First-principles data

PBEsol predicts that the lithium copper chloride Li<sub>4</sub>CuCl<sub>5</sub> (space group P2/m) has a volume of the conventional unit cell (20 atoms) of 336.4 Å³.
r2SCAN predicts that the gallium indium antimonide GaIn<sub>3</sub>Sb<sub>4</sub> (space group Amm2) has a volume of the conventional unit cell of 538.4 Å³ and a number of atoms in the cell of 16.
BLYP gives wolframite-type MgWO4 (space group P2/c) a volume of the conventional unit cell (Z = 2) of 138.8 Å³.
PET-OMAD-S (machine-learned potential) gives the Ca-Zr-Ir compound CaZr<sub>2</sub>Ir<sub>2</sub> (space group Fmmm) a volume of the conventional unit cell (Z = 4) of 437.6 Å³ and a volume per atom of 21.88 Å³.
r2SCAN predicts that the lead tin hafnium oxide PbSnHf<sub>2</sub>O<sub>6</sub> (space group P4/mmm) has a volume of the conventional unit cell of 138.5 Å³ and a number of formula units Z of 1.
r2SCAN predicts that the rubidium strontium antimonide RbSrSb (space group P4/nmm) has a volume of the conventional unit cell (Z = 2) of 277.1 Å³.
r2SCAN gives the Lu-Ir-Co compound Lu<sub>2</sub>IrCo (space group P4/mmm) a volume of the conventional unit cell of 73.15 Å³ and a number of atoms in the cell of 4.
PBEsol gives the ruthenium platinum nickel silicide RuPt<sub>2</sub>NiSi<sub>4</sub> (space group Pm) a volume of the conventional unit cell of 110.3 Å³ and a number of formula units Z of 1.
r2SCAN predicts that the rubidium silver indium fluoride Rb<sub>2</sub>AgInF<sub>6</sub> (space group Fm-3m) has a volume of the conventional unit cell of 709.5 Å³, a number of atoms in the cell of 40 and a volume per atom of 17.74 Å³.
r2SCAN+rVV10 gives the yttrium silver hafnium telluride Y<sub>3</sub>Ag<sub>3</sub>HfTe<sub>8</sub> (space group R-3m) a volume of the conventional unit cell (hexagonal axes, 45 atoms) of 1354 Å³.
rigid-ion Morse (force field) predicts that GeSiO4 (space group Cmmm) has a volume of the conventional unit cell (12 atoms) of 106.4 Å³.
r2SCAN gives Ni2ZnPb (space group Fm-3m) a volume of the conventional unit cell (16 atoms) of 228.3 Å³ and a volume per atom of 14.27 Å³.
r2SCAN+D4 gives dichlorine trioxide (space group P2<sub>1</sub>2<sub>1</sub>2<sub>1</sub>) a volume of the conventional unit cell of 352.2 Å³ and a number of formula units Z of 4.
rMS-RPBEl gives CaMg<sub>2</sub>CdTe<sub>3</sub>Se (space group Immm) a volume of the conventional unit cell (16 atoms) of 445.0 Å³ and a volume per atom of 27.81 Å³.
LDA predicts that SrCaAuSb (space group I-4m2) has a volume of the conventional unit cell of 211.1 Å³ and a number of atoms in the cell of 8.
rev-vdW-DF2 predicts that the iron tantalum sulfide FeTaS<sub>4</sub> (space group P-6m2) has a volume of the conventional unit cell of 106.3 Å³ and a number of atoms in the cell of 6.